Calculated properties

Ni3Co3VMn (Amm2); PET-OMat-S (machine-learned potential); unit cell volume 177.6 Å³; number of atoms in the cell 16
tungstic oxide (P63); r2SCAN; unit cell volume 358.6 Å³; number of atoms in the cell 24
AuAg4In (Pm); PBEsol; unit cell volume 104.7 Å³; number of formula units Z 1; volume per atom 17.45 Å³
Pd2TbP2 (I4/mmm); r2SCAN; unit cell volume 164.6 Å³; number of formula units Z 2
Cs2UO2Cl4 (C2/m); r2SCAN; unit cell volume (Z = 2) 535.0 Å³
ScBiCu2Se4 (Pmm2); r2SCAN; unit cell volume (8 atoms) 208.0 Å³
InRu5Sc6 (Immm); r2SCAN; unit cell volume 410.6 Å³; number of formula units Z 2
NpNaRbO4 (I4mm); r2SCAN; unit cell volume 255.4 Å³; number of formula units Z 2
ordered Cd0.2Zn0.8O (R3m); r2SCAN; unit cell volume (hexagonal axes) 380.5 Å³; number of atoms in the cell 30
ZnPd (Pmmn); LDA; unit cell volume 54.64 Å³; number of atoms in the cell 4
1T-TiSe2 (P-3m1); rev-vdW-DF2; unit cell volume 64.21 Å³; number of formula units Z 1; volume per atom 21.40 Å³
Nb (Im-3m); PBE; unit cell volume 36.14 Å³; number of atoms in the cell 2; volume per atom 18.07 Å³
LiPdCuSb (F-43m); r2SCAN; unit cell volume (Z = 4) 246.6 Å³
KAcNb6Cl18 (R3); r2SCAN+rVV10; unit cell volume (hexagonal axes) 1959 Å³; number of atoms in the cell 78
HgAu2K3 (Cmcm); r2SCAN+rVV10; unit cell volume (24 atoms) 787.4 Å³; volume per atom 32.81 Å³
MoSeTe (Pm); PBE+D3(BJ); unit cell volume 262.8 Å³; number of atoms in the cell 12
GaFe (R-3m); r2SCAN; unit cell volume (hexagonal axes) 1036 Å³; number of formula units Z 39
Sr2Bi3V3O14 (P-1); r2SCAN; unit cell volume (Z = 2) 662.2 Å³; volume per atom 15.05 Å³
elemental silicon-I; LDA; unit cell volume (8 atoms) 159.5 Å³
CaCu4In (F-43m); PBEsol; unit cell volume 364.8 Å³; number of formula units Z 4
AuPt3K2 (Cmcm); r2SCAN; unit cell volume 487.0 Å³; number of atoms in the cell 24; volume per atom 20.29 Å³
TaCa2CsO5 (Immm); r2SCAN+D3(BJ)-ATM; unit cell volume (Z = 2) 268.7 Å³
ScY2CuN (P4/mmm); r2SCAN+D3(BJ)-ATM; unit cell volume (Z = 1) 97.63 Å³
HgCsSI (P21/m); r2SCAN+rVV10; unit cell volume 285.5 Å³; number of atoms in the cell 8; volume per atom 35.69 Å³
MoWS2Se2 (Pm); r2SCAN+D3(BJ); unit cell volume 114.9 Å³; number of atoms in the cell 6
Sc2InAl3N6 (Amm2); PET-MAD-S 1.6 (machine-learned potential); unit cell volume (24 atoms) 242.7 Å³
antimony selenide bromide (P63mc); PET-OMAD-S+D3(BJ) (machine-learned potential); unit cell volume (Z = 2) 164.2 Å³
AlCd3Ba2 (Pmc21); r2SCAN+rVV10; unit cell volume 362.2 Å³; number of formula units Z 2
Sr4SbPBr2 (I-4m2); mBEEF; unit cell volume (16 atoms) 563.0 Å³
SrCa7Mn6Ti2O22 (P1); r2SCAN+U; unit cell volume 437.8 Å³; number of formula units Z 1; volume per atom 11.52 Å³
Ni3GeAs5 (Pmn21); r2SCAN; unit cell volume 291.1 Å³; number of formula units Z 2; volume per atom 16.17 Å³
Cs2LiScCl6 (P-3m1); r2SCAN; unit cell volume 286.2 Å³; number of formula units Z 1